r2SCAN with spin–orbit coupling predicts that holes in the valence band of rhombohedral SrZn(CO$_{3}$)$_{2}$ in No. 148 has a Seebeck coefficient at 600 K and a carrier concentration of 1e+18 cm⁻³ of 819 μV/K, a Seebeck coefficient at 600 K and a carrier concentration of 1e+19 cm⁻³ of 620 μV/K, a Seebeck coefficient at 600 K and a carrier concentration of 1e+20 cm⁻³ of 422 μV/K and a Seebeck coefficient at 600 K and a carrier concentration of 1e+21 cm⁻³ of 227 μV/K.
r2SCAN gives the (11$\bar{2}$2) facet of trigonal Ti$_{9}$O$_{2}$N$_{4}$ in No. 165 a surface energy σ of 2.3 J m⁻².